copper zinc hydride (CuZnH$_{2}$) (P4/mmm, #123) was studied in r²SCAN, where its cell volume V equals 34.35 Å³ and its number of atoms in the cell equals 4.

Within r²SCAN, Tl2GaTi(AsO4)3 (P213) is found to have a cell volume V of 1054 Å³, a number of atoms in the cell of 76 and a volume per atom of 13.87 Å³.

monoclinic WO$_{2}$ (P2$_{1}$/c, #14) was studied in revPBE, where its cell volume V (Z = 4) equals 137.6 Å³.

Within r²SCAN+rVV10, Cs2SnGeBr6 (P21/m) is found to have a cell volume V (20 atoms) of 750.2 Å³.

Within r²SCAN+rVV10, Ca$_{3}$BiS$_{3}$Br$_{3}$ (R$\bar{3}$m, #166) is found to have a cell volume V (hexagonal axes, 60 atoms) of 1654 Å³.

cesium indium bismuth antimonide (CsInBi$_{2}$Sb$_{2}$) (Pnma, #62) was studied in r²SCAN, where its cell volume V (Z = 4) equals 969.1 Å³.

Within r²SCAN+U, lanthanum molybdenum oxide (La$_{3}$Mo$_{14}$O$_{30}$) (P1, #1) is found to have a cell volume V (47 atoms) of 583.3 Å³.

pyrochlore Eu$_{2}$Mo$_{2}$O$_{7}$ was studied in r²SCAN, where its cell volume V equals 1142 Å³, its number of atoms in the cell equals 88 and its volume per atom equals 12.98 Å³.

Within r²SCAN, the Hf-Ir-Ag compound HfIrAg$_{2}$ (P4/mmm, #123) is found to have a cell volume V of 68.71 Å³ and a number of formula units Z of 1.

Within PBEsol, potassium lanthanum tin oxide (KLaSn$_{2}$O$_{6}$) (P4/mmm, #123) is found to have a cell volume V of 134.0 Å³ and a number of formula units Z of 1.

BaCdCu2Zn (F222) was studied in BEEF-vdW, where its cell volume V equals 467.0 Å³ and its number of formula units Z equals 4.

Within r²SCAN, La$_{2}$PdHgSb$_{2}$O$_{2}$ (P$\bar{4}$m2, #115) is found to have a cell volume V of 177.5 Å³ and a number of formula units Z of 1.

PdAg2Bi (F-43m) was studied in r²SCAN, where its cell volume V equals 308.6 Å³, its number of atoms in the cell equals 16 and its volume per atom equals 19.29 Å³.

Hg$_{3}$Zn$_{3}$Se$_{5}$Te (P3m1, #156) was studied in r²SCAN, where its cell volume V (Z = 1) equals 324.5 Å³.

lanthanum iron cobalt oxide (La$_{2}$FeCoO$_{6}$) (C2/c, #15) was studied in PBEsol, where its cell volume V (40 atoms) equals 443.3 Å³.

γ-Li$_{3}$VO$_{4}$ was studied in r²SCAN, where its cell volume V (Z = 4) equals 343.4 Å³.

Within PBEsol, LiNbFeSn (F-43m) is found to have a cell volume V of 225.2 Å³ and a number of atoms in the cell of 16.

the Ti-Al compound TiAl (R$\bar{3}$m, #166) was studied in LDA, where its cell volume V (hexagonal axes) equals 94.79 Å³ and its number of formula units Z equals 3.

BaYSb (P4/nmm) was studied in SOGGA, where its cell volume V (6 atoms) equals 204.9 Å³.

Within SevenNet-l3i5 (machine-learned potential), delafossite AgAlO$_{2}$ (R$\bar{3}$m, #166) is found to have a cell volume V (hexagonal axes, Z = 3) of 136.9 Å³ and a volume per atom of 11.41 Å³.

Ba$_{4}$As$_{2}$O (I4mm, #107) was studied in r²SCAN+rVV10, where its cell volume V (14 atoms) equals 454.9 Å³.

potassium zinc telluride (K$_{2}$Zn$_{13}$Te$_{14}$) (Cmm2, #35) was studied in r²SCAN+rVV10, where its cell volume V (Z = 2) equals 1691 Å³ and its volume per atom equals 29.15 Å³.

sodium manganese oxide (Na$_{2}$MnO$_{2}$) (P$\bar{3}$m1, #164) was studied in r²SCAN, where its cell volume V equals 73.43 Å³, its number of formula units Z equals 1 and its volume per atom equals 14.69 Å³.

the Fe-Co-Ni compound Fe$_{2}$CoNi$_{2}$ (I4mm, #107) was studied in PBEsol, where its cell volume V (Z = 2) equals 106.7 Å³ and its volume per atom equals 10.67 Å³.